Calculated properties

[hybrid DFT (HSE06)] Mg3Cd3STe5 [P3m1], neutral Cd vacancy (next to 3 S and 1 Te), 48-atom cell (remark: doubtful: the moment doesn't fit the electron count, so bands are partly filled on this k-mesh): calculated max. energy gap near EF = 1.693 eV, calculated gap between the highest occupied and lowest unoccupied levels = 0.000 eV, total spin magnetic moment of the cell = 1 μB, largest local magnetic moment (spin contribution) = 0.543 μB
[r2SCAN+rVV10] WC-type ZrSe, neutral selenium-on-zirconium antisite defect, selenium-rich, 54 atoms/cell: energy of formation = 1.37 eV